Simulation summary

WDyO4Cl (space group #12), at 300 kelvin / r²SCAN / κ_lat (a axis): 1.6 W m⁻¹ K⁻¹ / κ_L along b: 1.6 W m⁻¹ K⁻¹ / lattice thermal conductivity along [001]: 1.9 W m⁻¹ K⁻¹
La2RuIr3P4 (lanthanum ruthenium iridium phosphide) (space group #115) / r²SCAN / La 5d electron count per atom (filled states): 2.3 / La 5d-band center vs. E_F (occupied states): -3.29 eV / La 4f electron count per atom (filled states): 0.2 / La 4f-band center vs. E_F (occupied states): -2.27 eV / Ru 4d electron count per atom (filled states): 7.4 / Ru 4d-band center vs. E_F (occupied states): -2.77 eV
intermetallic Gd2AgZn (space group #123), -2% (001) biaxial strain / r²SCAN / density of states within about 0.2 eV of the Fermi energy: 0.759 states/eV per atom / average band velocity magnitude at E_F: 3.353 10⁵ m/s / spin polarization around the Fermi energy: 18.92 % / largest single-site spin moment (m_max): 6.969 μ_B / strain energy E_s: 5.132 meV per atom / mean in-plane stress (negative in compression): -1.432 GPa
AgCd2InS4 (silver cadmium indium sulfide) (space group #31), temperature: 600, bands: hse06, carriers: holes, doping: 19 / perturbation theory (r2SCAN) / clamped-ion permittivity ε_∞ used for AMSET transport calculations: 5.9